| Compound | Space group | Theory | Result |
|---|---|---|---|
| LiNiMnO4 | Imma | r2SCAN+U | volume of the unit cell (Z = 4) 268.0 Å³ |
| La2TiIr4Si3 | P-4m2 | DFT-r2SCAN | volume of the unit cell (Z = 1) 179.8 Å³ |
| V2MoTe6 | C2/m | rVV10 | volume of the unit cell 470.9 Å³; number of atoms in the cell 18 |
| CrP2S6 | R3 | r2SCAN+rVV10 | volume of the unit cell (hexagonal axes, Z = 3) 559.4 Å³; volume per atom 20.72 Å³ |
| Na$_{15}$SrIn$_{4}$O$_{9}$F$_{11}$ | Pm, #6 | DFT-r2SCAN | volume of the unit cell (40 atoms) 499.6 Å³ |
| CdHgZn$_{2}$Se$_{3}$Te | P1, #1 | Stillinger-Weber (force field) | volume of the unit cell 213.3 Å³; number of formula units Z 1; volume per atom 26.66 Å³ |
| lanthanum manganese hafnium oxide (LaMnHfO$_{5}$) | Pc, #7 | r2SCAN+U | volume of the unit cell (32 atoms) 423.7 Å³; volume per atom 13.24 Å³ |
| Ta$_{3}$TiCr$_{2}$Pt$_{2}$ intermetallic | I4mm, #107 | MACE-MPA-0 (machine-learned potential) | volume of the unit cell 249.3 Å³; number of formula units Z 2; volume per atom 15.58 Å³ |
| scandium indium aluminum nitride (ScInAl$_{2}$N$_{4}$) | R3m, #160 | DFT-PBEsol | volume of the unit cell (hexagonal axes) 242.2 Å³; number of formula units Z 3 |
| ordered Sn$_{2.5}$Si$_{0.5}$C$_{2}$ | Cm, #8 | DFT-r2SCAN | volume of the unit cell (20 atoms) 360.0 Å³; volume per atom 18.00 Å³ |
| Y$_{3}$Ni$_{13}$Ru$_{2}$ intermetallic | Cmmm, #65 | DFT-r2SCAN | volume of the unit cell (Z = 2) 497.2 Å³ |
| Y2WO6 | P2/c | DFT-r2SCAN | volume of the unit cell (Z = 4) 448.2 Å³ |
| potassium bismuth sulfide (KBiS$_{2}$) | P-3m1, #164 | DFT-PBEsol | volume of the unit cell 107.1 Å³; number of formula units Z 1 |
| bismuth tantalum oxide (BiTaO$_{4}$) | P-1, #2 | r2SCAN+rVV10 | volume of the unit cell 322.1 Å³; number of atoms in the cell 24 |
| ordered In$_{0.5}$Al$_{0.5}$P | P3m1, #156 | GFN1-xTB (tight binding) | volume of the unit cell (4 atoms) 95.24 Å³ |
| NbGaO2 | R-3m | DFT-PBEsol | volume of the unit cell (hexagonal axes, Z = 3) 149.1 Å³ |
| magnesium yttrium zinc silicide (Mg$_{3}$Y$_{3}$ZnSi$_{2}$) | P-62m, #189 | DFT-r2SCAN | volume of the unit cell 193.6 Å³; number of formula units Z 1; volume per atom 21.51 Å³ |
| Ti$_{4}$Au$_{4}$AlIn$_{3}$ intermetallic | Imm2, #44 | DFT-PBEsol | volume of the unit cell 420.8 Å³; number of atoms in the cell 24 |
| SrGeO$_{3}$ | Pm-3m, #221 | DFT-HSE06 | volume of the unit cell (Z = 1) 54.70 Å³ |
| HgB$_{12}$H$_{12}$ | C2/c, #15 | DFT-r2SCAN | volume of the unit cell 983.0 Å³; number of atoms in the cell 100 |
| AgMoOF$_{5}$ | P-1, #2 | rev-vdW-DF2 | volume of the unit cell 247.5 Å³; number of atoms in the cell 16 |
| AlB2-type MoB$_{2}$ | - | PET-OMat-S (machine-learned potential) | volume of the unit cell (Z = 1) 26.39 Å³ |
| Pt2Pd3Cu | P4/mmm | DFT-PBEsol | volume of the unit cell (Z = 1) 85.01 Å³; volume per atom 14.17 Å³ |
| yttrium palladium arsenide (YPdAs) | Pnma, #62 | DFT-PBEsol | volume of the unit cell (Z = 4) 223.2 Å³ |